Computed values

[r2SCAN+rVV10 with HSE06 band edges] cubic Rb3AuO(110) deposited on cubic CdTe(110): valence band offset (Rb3AuO relative to CdTe) = 1.21 eV, conduction band offset (Rb3AuO relative to CdTe) = 0.89 eV
[r2SCAN+rVV10 with HSE06 band edges] cubic K2Se(110) deposited on tetragonal Ga2AsP(112) [zincblende (110)], fit 4: valence band offset (K2Se relative to Ga2AsP) = -1.14 eV, conduction band offset (K2Se relative to Ga2AsP) = 0.0586 eV
[r2SCAN+rVV10 with HSE06 band edges] cubic ZnGa2O4(100) deposited on cubic Ge(100): valence band offset (ZnGa2O4 relative to Ge) = -3.57 eV, conduction band offset (ZnGa2O4 relative to Ge) = 0.18 eV